{"formula": "Ni6Ag2CoCu3Sn4", "sg": "No. 8", "xc": "PBEsol", "remark": "another spin order may be lower", "total spin moment per formula unit [μB]": 0.75}